When YSc2InN4 (Pmm2) is calculated with optPBE-vdW, the cell volume is 102.5 Å³, the number of formula units Z is 1 and the volume per atom is 12.82 Å³. We ran rev-vdW-DF2 on hafnia (I4/m) and found that its unit cell volume is 339.7 Å³ and its number of atoms in the cell is 24. When Ta2AlW6Ti3 (Imm2) is calculated with GGA-PBEsol, the unit cell volume (24 atoms) is 383.2 Å³ and the volume per atom is 15.97 Å³. When TiGeO4 (I-4m2) is calculated with r²SCAN, the unit cell volume is 132.4 Å³ and the number of atoms in the cell is 12. When HgNi7 (Fm-3m) is calculated with GGA-PBEsol, the unit cell volume (32 atoms) is 369.9 Å³. We ran r²SCAN on Fe8VSc3 (R3m) and found that its conventional cell volume (hexagonal axes) is 511.9 Å³ and its number of atoms in the cell is 36. We ran revTPSS on hexagonal pentatitanium trisilicide and found that its unit cell volume (16 atoms) is 241.9 Å³. When indium (P6/mmm) is calculated with PBEsol+D3(BJ), the volume of the unit cell is 25.04 Å³ and the number of atoms in the cell is 1. When PrCeH4 (R-3m) is calculated with GGA-PBEsol, the unit cell volume (hexagonal axes, Z = 3) is 235.3 Å³. We ran r²SCAN on Bi2ScZr3La4Sb2 (C2) and found that its cell volume V is 697.8 Å³, its number of atoms in the cell is 24 and its volume per atom is 29.08 Å³. We ran GGA-PBEsol on RhCuS2 (R-3m) and found that its unit cell volume (hexagonal axes, 12 atoms) is 212.8 Å³. We ran r²SCAN+rVV10 on HgMnS2 (I-42d) and found that its volume of the conventional unit cell is 370.2 Å³ and its number of atoms in the cell is 16.